amorphous indium silicon aluminum oxide (In0.68Si0.26Al0.06O1.63) by r²SCAN+rVV10 (remark: a learned potential made the glass; this method failed its lab check; its conductivities tend to be low) → harmonic (Allen-Feldman) thermal conductivity at 600 K 0.751 W/(m·K)
a-HfLaON (22.6 at.% Hf, 15 at.% La, 51.8 at.% O and 10.6 at.% N) by r²SCAN+rVV10 (remark: a learned potential made the glass; this method failed its lab check; its conductivities tend to be low) → harmonic (Allen-Feldman) thermal conductivity at 600 K 0.876 W/(m·K)
amorphous Ti58Ta42 oxide by r²SCAN+rVV10 (remark: a learned potential made the glass; this method failed its lab check; its conductivities tend to be low) → harmonic (Allen-Feldman) thermal conductivity at 600 K 1.05 W/(m·K)
a-Se-Sb-As (31 at.% Sb and 13 at.% As, balance Se) by r²SCAN+rVV10 (remark: a learned potential made the glass; this method failed its lab check; its conductivities tend to be low) → harmonic (Allen-Feldman) thermal conductivity at 600 K 0.165 W/(m·K)
a-AlSiLaON (26.1 at.% Al, 9 at.% Si, 7.7 at.% La, 34.3 at.% O and 22.9 at.% N) by r²SCAN+rVV10 (remark: a learned potential made the glass; this method failed its lab check; its conductivities tend to be low) → harmonic (Allen-Feldman) thermal conductivity at 100 K 0.396 W/(m·K), harmonic (Allen-Feldman) thermal conductivity at 150 K 0.615 W/(m·K), harmonic (Allen-Feldman) thermal conductivity at 200 K 0.781 W/(m·K), harmonic (Allen-Feldman) thermal conductivity at 250 K 0.903 W/(m·K), harmonic (Allen-Feldman) thermal conductivity at 400 K 1.11 W/(m·K), harmonic (Allen-Feldman) thermal conductivity at 500 K 1.18 W/(m·K)
a-Se-As (21 at.% As, balance Se) by r²SCAN+rVV10 (remark: a learned potential made the glass; this method failed its lab check; its conductivities tend to be low) → harmonic (Allen-Feldman) thermal conductivity at 600 K 0.136 W/(m·K)
amorphous Sb23Sn9Te68 by r²SCAN+rVV10 (remark: a learned potential made the glass; this method failed its lab check; its conductivities tend to be low) → harmonic (Allen-Feldman) thermal conductivity at 100 K 0.157 W/(m·K), harmonic (Allen-Feldman) thermal conductivity at 150 K 0.163 W/(m·K), harmonic (Allen-Feldman) thermal conductivity at 200 K 0.165 W/(m·K), harmonic (Allen-Feldman) thermal conductivity at 250 K 0.167 W/(m·K), harmonic (Allen-Feldman) thermal conductivity at 400 K 0.168 W/(m·K), harmonic (Allen-Feldman) thermal conductivity at 500 K 0.168 W/(m·K)
amorphous indium silicon oxide (In0.75Si0.25O1.625) by r²SCAN+rVV10 (remark: a learned potential made the glass; this method failed its lab check; its conductivities tend to be low) → harmonic (Allen-Feldman) thermal conductivity at 600 K 0.744 W/(m·K)
a-Hf-Zr-Si-O (cation ratio Hf:Zr:Si = 67:20:13) by r²SCAN+rVV10 (remark: a learned potential made the glass; this method failed its lab check; its conductivities tend to be low) → harmonic (Allen-Feldman) thermal conductivity at 100 K 0.390 W/(m·K), harmonic (Allen-Feldman) thermal conductivity at 150 K 0.545 W/(m·K), harmonic (Allen-Feldman) thermal conductivity at 200 K 0.663 W/(m·K), harmonic (Allen-Feldman) thermal conductivity at 250 K 0.750 W/(m·K), harmonic (Allen-Feldman) thermal conductivity at 400 K 0.891 W/(m·K), harmonic (Allen-Feldman) thermal conductivity at 500 K 0.936 W/(m·K)
a-S-Ge-Si (10 at.% Ge and 5 at.% Si, balance S) by r²SCAN+rVV10 (remark: a learned potential made the glass; this method failed its lab check; its conductivities tend to be low) → harmonic (Allen-Feldman) thermal conductivity at 600 K 0.167 W/(m·K)
a-IGZO (Zn:In:Ga = 55:24:21) by r²SCAN+rVV10 (remark: a learned potential made the glass; this method failed its lab check; its conductivities tend to be low) → harmonic (Allen-Feldman) thermal conductivity at 600 K 0.830 W/(m·K)
a-SiAlON (33.3 at.% Si, 8.3 at.% Al, 16.9 at.% O and 41.4 at.% N) by r²SCAN+rVV10 (remark: a learned potential made the glass; this method failed its lab check; its conductivities tend to be low) → harmonic (Allen-Feldman) thermal conductivity at 600 K 1.69 W/(m·K)
a-SiMgLaON (28.8 at.% Si, 7 at.% Mg, 3.1 at.% La, 44.6 at.% O and 16.5 at.% N) by r²SCAN+rVV10 (remark: a learned potential made the glass; this method failed its lab check; its conductivities tend to be low) → harmonic (Allen-Feldman) thermal conductivity at 600 K 1.17 W/(m·K)
a-Se-Te-In-Sn (30 at.% Te, 11 at.% In and 7 at.% Sn, balance Se) by r²SCAN+rVV10 (remark: a learned potential made the glass; this method failed its lab check; its conductivities tend to be low) → harmonic (Allen-Feldman) thermal conductivity at 100 K 0.140 W/(m·K), harmonic (Allen-Feldman) thermal conductivity at 150 K 0.146 W/(m·K), harmonic (Allen-Feldman) thermal conductivity at 200 K 0.149 W/(m·K), harmonic (Allen-Feldman) thermal conductivity at 250 K 0.150 W/(m·K), harmonic (Allen-Feldman) thermal conductivity at 400 K 0.152 W/(m·K), harmonic (Allen-Feldman) thermal conductivity at 500 K 0.152 W/(m·K)
a-C-B-N (5 at.% B and 5 at.% N, balance C, density 3.092 g/cm³) by r²SCAN+rVV10 (remark: a learned potential made the glass; this method failed its lab check; its conductivities tend to be low) → harmonic (Allen-Feldman) thermal conductivity at 600 K 3.47 W/(m·K)
amorphous Si89Sr11 oxide by r²SCAN+rVV10 (remark: a learned potential made the glass; this method failed its lab check; its conductivities tend to be low) → harmonic (Allen-Feldman) thermal conductivity at 600 K 1.01 W/(m·K)
amorphous hafnium lanthanum silicon oxide (Hf0.38La0.33Si0.29O1.835) by r²SCAN+rVV10 (remark: a learned potential made the glass; this method failed its lab check; its conductivities tend to be low) → harmonic (Allen-Feldman) thermal conductivity at 100 K 0.354 W/(m·K), harmonic (Allen-Feldman) thermal conductivity at 150 K 0.466 W/(m·K), harmonic (Allen-Feldman) thermal conductivity at 200 K 0.545 W/(m·K), harmonic (Allen-Feldman) thermal conductivity at 250 K 0.601 W/(m·K), harmonic (Allen-Feldman) thermal conductivity at 400 K 0.692 W/(m·K), harmonic (Allen-Feldman) thermal conductivity at 500 K 0.721 W/(m·K)
a-Te-Ge-As-S (40 at.% Ge, 10 at.% As and 7 at.% S, balance Te) by r²SCAN+rVV10 (remark: a learned potential made the glass; this method failed its lab check; its conductivities tend to be low) → harmonic (Allen-Feldman) thermal conductivity at 100 K 0.139 W/(m·K), harmonic (Allen-Feldman) thermal conductivity at 150 K 0.146 W/(m·K), harmonic (Allen-Feldman) thermal conductivity at 200 K 0.148 W/(m·K), harmonic (Allen-Feldman) thermal conductivity at 250 K 0.150 W/(m·K), harmonic (Allen-Feldman) thermal conductivity at 400 K 0.151 W/(m·K), harmonic (Allen-Feldman) thermal conductivity at 500 K 0.152 W/(m·K)
amorphous Ge5Se85Te10 by r²SCAN+rVV10 (remark: a learned potential made the glass; this method failed its lab check; its conductivities tend to be low) → harmonic (Allen-Feldman) thermal conductivity at 100 K 0.120 W/(m·K), harmonic (Allen-Feldman) thermal conductivity at 150 K 0.125 W/(m·K), harmonic (Allen-Feldman) thermal conductivity at 200 K 0.127 W/(m·K), harmonic (Allen-Feldman) thermal conductivity at 250 K 0.127 W/(m·K), harmonic (Allen-Feldman) thermal conductivity at 400 K 0.129 W/(m·K), harmonic (Allen-Feldman) thermal conductivity at 500 K 0.129 W/(m·K)
amorphous zirconium bismuth titanium oxide (Zr0.5Bi0.25Ti0.25O1.875) by r²SCAN+rVV10 (remark: a learned potential made the glass; this method failed its lab check; its conductivities tend to be low) → harmonic (Allen-Feldman) thermal conductivity at 600 K 0.994 W/(m·K)
a-Sb-S-Se-Ge (24 at.% S, 24 at.% Se and 23 at.% Ge, balance Sb) by r²SCAN+rVV10 (remark: a learned potential made the glass; this method failed its lab check; its conductivities tend to be low) → harmonic (Allen-Feldman) thermal conductivity at 100 K 0.146 W/(m·K), harmonic (Allen-Feldman) thermal conductivity at 150 K 0.156 W/(m·K), harmonic (Allen-Feldman) thermal conductivity at 200 K 0.160 W/(m·K), harmonic (Allen-Feldman) thermal conductivity at 250 K 0.163 W/(m·K), harmonic (Allen-Feldman) thermal conductivity at 400 K 0.165 W/(m·K), harmonic (Allen-Feldman) thermal conductivity at 500 K 0.166 W/(m·K)
amorphous hafnium tantalum oxide (Hf0.61Ta0.39O2.195) by r²SCAN+rVV10 (remark: a learned potential made the glass; this method failed its lab check; its conductivities tend to be low) → harmonic (Allen-Feldman) thermal conductivity at 600 K 0.939 W/(m·K)
amorphous silicon aluminum calcium oxide (Si0.66Al0.22Ca0.12O1.77) by r²SCAN+rVV10 (remark: a learned potential made the glass; the cells have voids; this method failed its lab check; its conductivities tend to be low) → harmonic (Allen-Feldman) thermal conductivity at 600 K 1.08 W/(m·K)
a-HfLaAlON (18.9 at.% Hf, 14.8 at.% La, 4.2 at.% Al, 54.1 at.% O and 8.1 at.% N) by r²SCAN+rVV10 (remark: a learned potential made the glass; this method failed its lab check; its conductivities tend to be low) → harmonic (Allen-Feldman) thermal conductivity at 600 K 0.865 W/(m·K)